C-type Tm2O3 | r2SCAN | elastic tensor component C11: 250 GPa | elastic tensor component C12: 124 GPa | elastic tensor component C44: 84.2 GPa
BaGa4Se7 in Pc | r2SCAN+rVV10 and r2SCAN | elastic tensor component C11: 75.0 GPa | elastic tensor component C12: 23.8 GPa | elastic tensor component C13: 19.3 GPa | elastic tensor component C22: 67.9 GPa | elastic tensor component C23: 18.3 GPa | elastic tensor component C33: 57.5 GPa
La3NiRh in #12 | r2SCAN | elastic tensor component C11: 43.4 GPa | elastic tensor component C12: 33.0 GPa | elastic tensor component C13: 26.5 GPa | elastic tensor component C22: 71.1 GPa | elastic tensor component C23: 28.1 GPa | elastic tensor component C33: 54.1 GPa
Y2BrCl2 in #12 | r2SCAN+rVV10 | elastic tensor component C11: 56.4 GPa | elastic tensor component C12: 18.6 GPa | elastic tensor component C13: 20.5 GPa | elastic tensor component C22: 76.7 GPa | elastic tensor component C23: 26.4 GPa | elastic tensor component C33: 80.3 GPa
La2Rh4ZnSb3 in #115 | r2SCAN | elastic tensor component C11: 179 GPa | elastic tensor component C12: 66.9 GPa | elastic tensor component C13: 115 GPa | elastic tensor component C33: 173 GPa | elastic tensor component C44: 43.3 GPa | elastic tensor component C66: 14.7 GPa
CaSc2S4 in #227 | r2SCAN | elastic tensor component C11: 74.9 GPa | elastic tensor component C12: 65.4 GPa | elastic tensor component C44: 28.4 GPa
Sr4Ru6O18Cl in #197 | r2SCAN | elastic tensor component C11: 173 GPa | elastic tensor component C12: 49.1 GPa | elastic tensor component C44: 33.2 GPa
Pd4Pt2Au3 in #12 | r2SCAN | elastic tensor component C44: 71.0 GPa | elastic tensor component C55: 71.0 GPa | elastic tensor component C66: 72.3 GPa | elastic tensor component C15: -0.6 GPa | elastic tensor component C25: -0.5 GPa | elastic tensor component C35: -2.1 GPa
Sr3TiO5 in #140 | r2SCAN | elastic tensor component C11: 139 GPa | elastic tensor component C12: 36.2 GPa | elastic tensor component C13: 63.3 GPa | elastic tensor component C33: 158 GPa | elastic tensor component C44: 54.9 GPa | elastic tensor component C66: 43.5 GPa
Ag2GeTe3 in #36 | r2SCAN+rVV10 and r2SCAN | elastic tensor component C11: 65.4 GPa | elastic tensor component C12: 38.5 GPa | elastic tensor component C13: 33.2 GPa | elastic tensor component C22: 65.8 GPa | elastic tensor component C23: 32.8 GPa | elastic tensor component C33: 77.0 GPa
La2InBi4 in #115 | r2SCAN+rVV10 | elastic tensor component C11: 87.6 GPa | elastic tensor component C12: 43.5 GPa | elastic tensor component C13: 37.7 GPa | elastic tensor component C33: 55.2 GPa | elastic tensor component C44: 30.6 GPa | elastic tensor component C66: 39.8 GPa
NbW4Mo in #12 | r2SCAN | elastic tensor component C46: -13.8 GPa
BaMnSnS4 in #43 | r2SCAN+rVV10 | elastic tensor component C44: 13.7 GPa | elastic tensor component C55: 20.5 GPa | elastic tensor component C66: 15.5 GPa
Ba2NbWO6 in #225 | r2SCAN+U | elastic tensor component C11: 335 GPa | elastic tensor component C12: 88.8 GPa | elastic tensor component C44: 79.2 GPa
Cu2Au3Zn3 in #189 | r2SCAN | elastic tensor component C11: 174 GPa | elastic tensor component C12: 85.6 GPa | elastic tensor component C13: 117 GPa | elastic tensor component C33: 183 GPa | elastic tensor component C44: 48.5 GPa
2H-YCuO2 in #194 | r2SCAN | elastic tensor component C11: 191 GPa | elastic tensor component C12: 68.6 GPa | elastic tensor component C13: 93.3 GPa | elastic tensor component C33: 288 GPa | elastic tensor component C44: 14.3 GPa